compound; symmetry; functional; computed band gap [eV]
orthorhombic KAgCrO4; Cmcm, no. 63; HSE06; 2.68